Computed values

compound; space group; method; result
Ba6Pt3Sb; P21/m; r²SCAN; "plasma frequency 1.38 eV; rms Fermi velocity 2.40 ×10⁵ m/s; resistivity times mean free path 66.6 ×10⁻¹⁶ Ω m²; lowest plasma frequency 1.06 eV; highest plasma frequency 1.70 eV; resistivity times mean free path along best axis 45.1 ×10⁻¹⁶ Ω m²"
MnCoRh6; P4/mmm; r²SCAN; "plasma frequency 4.69 eV; rms Fermi velocity 3.24 ×10⁵ m/s; resistivity times mean free path 8.03 ×10⁻¹⁶ Ω m²; lowest plasma frequency 4.34 eV; highest plasma frequency 4.86 eV; resistivity times mean free path along best axis 7.68 ×10⁻¹⁶ Ω m²"
CaCuAs2; Pnma; r²SCAN; "plasma frequency 3.19 eV; rms Fermi velocity 3.93 ×10⁵ m/s; resistivity times mean free path 19.6 ×10⁻¹⁶ Ω m²; lowest plasma frequency 2.11 eV; highest plasma frequency 3.78 eV; resistivity times mean free path along best axis 14.2 ×10⁻¹⁶ Ω m²"
CsAuCl3; Pm-3m; r2SCAN+rVV10; "plasma frequency 3.91 eV; rms Fermi velocity 9.24 ×10⁵ m/s; resistivity times mean free path 29.8 ×10⁻¹⁶ Ω m²"
KNp2Cl8; P-1; r2SCAN+U; "plasma frequency 0.38 eV; rms Fermi velocity 0.63 ×10⁵ m/s; resistivity times mean free path 227 ×10⁻¹⁶ Ω m²; lowest plasma frequency 0.15 eV; highest plasma frequency 0.62 eV; resistivity times mean free path along best axis 90.0 ×10⁻¹⁶ Ω m²"
GdNiGeSi; Cmcm; r²SCAN; "plasma frequency 4.17 eV; rms Fermi velocity 5.90 ×10⁵ m/s; resistivity times mean free path 17.7 ×10⁻¹⁶ Ω m²; lowest plasma frequency 2.56 eV; highest plasma frequency 4.85 eV; resistivity times mean free path along best axis 13.2 ×10⁻¹⁶ Ω m²"
Ba3Rh4Ge4; I-43m; r²SCAN; "plasma frequency 2.25 eV; rms Fermi velocity 3.04 ×10⁵ m/s; resistivity times mean free path 33.3 ×10⁻¹⁶ Ω m²"
FePt4Zn3; Pmma; r²SCAN; "plasma frequency 5.27 eV; rms Fermi velocity 6.82 ×10⁵ m/s; resistivity times mean free path 13.8 ×10⁻¹⁶ Ω m²; lowest plasma frequency 4.51 eV; highest plasma frequency 5.79 eV; resistivity times mean free path along best axis 11.3 ×10⁻¹⁶ Ω m²"
NaGdRhH6; F-43m; r²SCAN; "plasma frequency 2.80 eV; rms Fermi velocity 4.11 ×10⁵ m/s; resistivity times mean free path 26.2 ×10⁻¹⁶ Ω m²"
TaNb2Ir3; P4/mmm; r²SCAN; "plasma frequency 7.30 eV; rms Fermi velocity 6.70 ×10⁵ m/s; resistivity times mean free path 6.55 ×10⁻¹⁶ Ω m²; lowest plasma frequency 6.76 eV; highest plasma frequency 7.55 eV; resistivity times mean free path along best axis 5.89 ×10⁻¹⁶ Ω m²"
Sc5In2Ga2; Cmce; r²SCAN; "plasma frequency 1.79 eV; rms Fermi velocity 1.85 ×10⁵ m/s; resistivity times mean free path 32.1 ×10⁻¹⁶ Ω m²; lowest plasma frequency 1.56 eV; highest plasma frequency 1.92 eV; resistivity times mean free path along best axis 27.9 ×10⁻¹⁶ Ω m²"
La2Rh5SnB2; P4/mbm; r²SCAN; "plasma frequency 4.05 eV; rms Fermi velocity 5.68 ×10⁵ m/s; resistivity times mean free path 18.2 ×10⁻¹⁶ Ω m²; lowest plasma frequency 2.87 eV; highest plasma frequency 5.72 eV; resistivity times mean free path along best axis 9.33 ×10⁻¹⁶ Ω m²"
MgPd4Ga3; R3; r²SCAN; "plasma frequency 5.35 eV; rms Fermi velocity 6.35 ×10⁵ m/s; resistivity times mean free path 11.4 ×10⁻¹⁶ Ω m²; lowest plasma frequency 5.09 eV; highest plasma frequency 5.48 eV; resistivity times mean free path along best axis 10.9 ×10⁻¹⁶ Ω m²"
PdAlIrO6; P-31c; r²SCAN; "plasma frequency 1.69 eV; rms Fermi velocity 1.89 ×10⁵ m/s; resistivity times mean free path 38.9 ×10⁻¹⁶ Ω m²; lowest plasma frequency 1.41 eV; highest plasma frequency 2.13 eV; resistivity times mean free path along best axis 25.3 ×10⁻¹⁶ Ω m²"
Fe2CrGe; F-43m; r²SCAN; "plasma frequency 2.39 eV; rms Fermi velocity 3.03 ×10⁵ m/s; resistivity times mean free path 29.3 ×10⁻¹⁶ Ω m²; spin polarisation of current 98 %"
Rh2ZnSn; Fm-3m; r²SCAN; "plasma frequency 5.10 eV; rms Fermi velocity 5.28 ×10⁵ m/s; resistivity times mean free path 13.7 ×10⁻¹⁶ Ω m²"
Ru2TaAl; P4/mmm; r²SCAN; "plasma frequency 2.42 eV; rms Fermi velocity 6.26 ×10⁵ m/s; resistivity times mean free path 55.5 ×10⁻¹⁶ Ω m²; lowest plasma frequency 1.96 eV; highest plasma frequency 3.14 eV; resistivity times mean free path along best axis 35.3 ×10⁻¹⁶ Ω m²"
In4Sn; C2/m; r²SCAN; "plasma frequency 8.92 eV; rms Fermi velocity 13.9 ×10⁵ m/s; resistivity times mean free path 8.95 ×10⁻¹⁶ Ω m²; lowest plasma frequency 8.75 eV; highest plasma frequency 9.11 eV; resistivity times mean free path along best axis 8.62 ×10⁻¹⁶ Ω m²"
Y3Ni3Ir; Cmcm; r²SCAN; "plasma frequency 2.54 eV; rms Fermi velocity 2.81 ×10⁵ m/s; resistivity times mean free path 23.1 ×10⁻¹⁶ Ω m²; lowest plasma frequency 1.82 eV; highest plasma frequency 3.35 eV; resistivity times mean free path along best axis 14.5 ×10⁻¹⁶ Ω m²"
YRh4Sn; F-43m; r²SCAN; "plasma frequency 3.41 eV; rms Fermi velocity 3.10 ×10⁵ m/s; resistivity times mean free path 15.3 ×10⁻¹⁶ Ω m²"
YZn2Al; Cmcm; r²SCAN; "plasma frequency 4.54 eV; rms Fermi velocity 5.74 ×10⁵ m/s; resistivity times mean free path 14.8 ×10⁻¹⁶ Ω m²; lowest plasma frequency 4.40 eV; highest plasma frequency 4.79 eV; resistivity times mean free path along best axis 12.2 ×10⁻¹⁶ Ω m²"
La8Rh5Au; I-4; r²SCAN; "plasma frequency 1.43 eV; rms Fermi velocity 3.26 ×10⁵ m/s; resistivity times mean free path 88.1 ×10⁻¹⁶ Ω m²; lowest plasma frequency 1.31 eV; highest plasma frequency 1.48 eV; resistivity times mean free path along best axis 84.9 ×10⁻¹⁶ Ω m²"
Sc4NiSi8; Pmm2; r²SCAN; "plasma frequency 4.17 eV; rms Fermi velocity 6.48 ×10⁵ m/s; resistivity times mean free path 19.5 ×10⁻¹⁶ Ω m²; lowest plasma frequency 1.99 eV; highest plasma frequency 5.22 eV; resistivity times mean free path along best axis 12.5 ×10⁻¹⁶ Ω m²"
Ti6CrRu5; Immm; r²SCAN; "plasma frequency 4.12 eV; rms Fermi velocity 4.12 ×10⁵ m/s; resistivity times mean free path 14.5 ×10⁻¹⁶ Ω m²; lowest plasma frequency 3.97 eV; highest plasma frequency 4.26 eV; resistivity times mean free path along best axis 13.7 ×10⁻¹⁶ Ω m²"
Au2ZrAl; Fm-3m; r²SCAN; "plasma frequency 5.52 eV; rms Fermi velocity 8.62 ×10⁵ m/s; resistivity times mean free path 14.0 ×10⁻¹⁶ Ω m²"
Zr6PdIn2; P-62m; r²SCAN; "plasma frequency 2.22 eV; rms Fermi velocity 2.14 ×10⁵ m/s; resistivity times mean free path 23.8 ×10⁻¹⁶ Ω m²; lowest plasma frequency 1.62 eV; highest plasma frequency 3.08 eV; resistivity times mean free path along best axis 14.0 ×10⁻¹⁶ Ω m²"
Y3Co4Ga2; C2/m; r²SCAN; "plasma frequency 2.97 eV; rms Fermi velocity 3.34 ×10⁵ m/s; resistivity times mean free path 22.1 ×10⁻¹⁶ Ω m²; lowest plasma frequency 2.12 eV; highest plasma frequency 3.86 eV; resistivity times mean free path along best axis 13.5 ×10⁻¹⁶ Ω m²"
Co6Ge2B; Amm2; r²SCAN; "plasma frequency 2.15 eV; rms Fermi velocity 1.81 ×10⁵ m/s; resistivity times mean free path 21.3 ×10⁻¹⁶ Ω m²; lowest plasma frequency 0.99 eV; highest plasma frequency 3.39 eV; resistivity times mean free path along best axis 8.89 ×10⁻¹⁶ Ω m²"
ScRh3Ga2; P-3m1; r²SCAN; "plasma frequency 3.82 eV; rms Fermi velocity 5.79 ×10⁵ m/s; resistivity times mean free path 21.0 ×10⁻¹⁶ Ω m²; lowest plasma frequency 3.44 eV; highest plasma frequency 3.99 eV; resistivity times mean free path along best axis 19.7 ×10⁻¹⁶ Ω m²"
Ba2Au4InGa3; P-4m2; r²SCAN; "plasma frequency 4.53 eV; rms Fermi velocity 5.71 ×10⁵ m/s; resistivity times mean free path 15.5 ×10⁻¹⁶ Ω m²; lowest plasma frequency 3.94 eV; highest plasma frequency 4.80 eV; resistivity times mean free path along best axis 12.8 ×10⁻¹⁶ Ω m²"
Y4N3; Pm-3m; r²SCAN; "plasma frequency 3.27 eV; rms Fermi velocity 4.34 ×10⁵ m/s; resistivity times mean free path 22.2 ×10⁻¹⁶ Ω m²"
ScCu3; R-3m; r²SCAN; "plasma frequency 4.27 eV; rms Fermi velocity 3.84 ×10⁵ m/s; resistivity times mean free path 11.3 ×10⁻¹⁶ Ω m²; lowest plasma frequency 4.06 eV; highest plasma frequency 4.66 eV; resistivity times mean free path along best axis 10.1 ×10⁻¹⁶ Ω m²"